Computed values

1. AlBi3O6 in No. 146: DFT-PBEsol unit cell volume (hexagonal axes) 421.1 Å³, number of formula units Z 3
2. BaMgGe in P4/nmm: DFT-r2SCAN volume of the unit cell 172.7 Å³, number of formula units Z 2